Calculated properties

formula	space group	theory	remark	result
Ba2Au3Si	Fmmm	r2SCAN+rVV10	-	unit cell volume 1319 Å³; number of formula units Z 8
SrCaSeTe	R3m	PET-MAD-S 1.6 (machine-learned potential)	-	volume of the conventional unit cell (hexagonal axes) 378.8 Å³; number of formula units Z 3; volume per atom 31.57 Å³
NiB	Cmcm	r2SCAN+rVV10	-	unit-cell volume 62.80 Å³; number of atoms in the cell 8; volume per atom 7.850 Å³
ZrGaS3	P3m1	r2SCAN+rVV10	-	unit cell volume 225.1 Å³; number of atoms in the cell 10
Sn4Pt	P3121	DFT-PBEsol	-	unit cell volume 356.0 Å³; number of atoms in the cell 15; volume per atom 23.74 Å³
CaNb2O4	Pbcm	DFT-HSE06	-	cell volume V 348.3 Å³; number of atoms in the cell 28; volume per atom 12.44 Å³
MgV2Cl6	C2/m	r2SCAN+D3(BJ)	not the ground state	volume of the unit cell (18 atoms) 390.0 Å³; volume per atom 21.67 Å³
AuNb2	P-1	HISS	-	cell volume (6 atoms) 105.9 Å³
Ge2N2O	Cmc21	MACE-MPA-0 (machine-learned potential)	-	volume of the conventional unit cell 283.1 Å³; number of formula units Z 4
Al2Ga2NP3	Cm	DFT-HSE06	-	cell volume V 280.2 Å³; number of formula units Z 2; volume per atom 17.51 Å³
ordered Ge1.5Si1.5N4	Pm	DFT-PBEsol	-	unit-cell volume (14 atoms) 161.4 Å³
ZrSc3Sb2	P-4m2	DFT (LDA)	-	unit-cell volume 130.1 Å³; number of atoms in the cell 6
TiWMoHfO8	Pmmm	PET-OMat-S (machine-learned potential)	doubtful: it relaxed to a cell whose proportions differ from the given one's by over 8%	cell volume V 143.9 Å³; number of formula units Z 1
CaRb2F4	I4/mmm	DFT-r2SCAN	-	unit cell volume 274.3 Å³; number of atoms in the cell 14; volume per atom 19.59 Å³
Au2RhSn	P4/mmm	DFT-r2SCAN	-	unit cell volume 68.92 Å³; number of atoms in the cell 4
alpha-Sn	Fd-3m	DFT-PBEsol	-	volume of the conventional unit cell (8 atoms) 279.4 Å³; volume per atom 34.92 Å³
W3GeSi5	Imm2	DFT-PBE	-	volume of the conventional unit cell 251.9 Å³; number of formula units Z 2
SnTiPb2O6	Amm2	DFT-PBEsol	-	unit cell volume 262.1 Å³; number of atoms in the cell 20
Sr2Cu2ZrS5	C2/m	DFT-r2SCAN	-	unit-cell volume 413.4 Å³; number of formula units Z 2
RuWO4	I41md	mBEEF	-	unit cell volume (24 atoms) 262.1 Å³
Ni4Fe3Co	P4/mmm	DFT-PBEsol	-	conventional cell volume 85.23 Å³; number of atoms in the cell 8
MoWSe2Te2	P3m1	DFT (LDA)	-	cell volume 128.6 Å³; number of formula units Z 1
Ni2Cu5Co	I4/mmm	DFT-PBEsol	-	conventional cell volume 175.1 Å³; number of formula units Z 2
3R beta-CuCNS	R3m	DFT (LDA)	-	volume of the unit cell (hexagonal axes) 190.5 Å³; number of atoms in the cell 12; volume per atom 15.87 Å³
Ta2GaTiC4	P2/m	DFT-r2SCAN	-	cell volume V 86.28 Å³; number of atoms in the cell 8
Zr3Y4O12	P-1	DFT-HSE06	-	conventional cell volume 250.0 Å³; number of formula units Z 1; volume per atom 13.16 Å³
Mn3PdC	Pm-3m	rSCAN	not the ground state	unit cell volume 65.19 Å³; number of formula units Z 1
Zn2ZrHf	Cmm2	DFT-PBEsol	-	cell volume 140.5 Å³; number of formula units Z 2
D022 Al3Nb	-	DFT-PBEsol	-	unit cell volume 125.2 Å³; number of formula units Z 2
ZnI2O6	P21	r2SCAN+U	-	conventional cell volume 267.8 Å³; number of formula units Z 2
CdPbSe2	R-3m	DFT-PBE	-	unit cell volume (hexagonal axes, 12 atoms) 320.4 Å³
NiPt2IrMo4	Amm2	DFT-r2SCAN	-	unit cell volume 234.6 Å³; number of formula units Z 2